DFT-r2SCAN predicts that a neutral In vacancy (site 2 of 7) in In7GaP5As3 in P3m1 (48-atom cell) has a mean outward relaxation of the nearest neighbours around the defect of -0.344 Å and a largest displacement of a host atom of 0.371 Å. DFT-r2SCAN gives a neutral Ag-site vacancy in Ag2 Bi1 F8 Sr1 in P-1 (simulation box of 36 atoms) a mean outward relaxation of the nearest neighbours around the defect of 0.234 Å and a largest displacement of a host atom of 0.520 Å.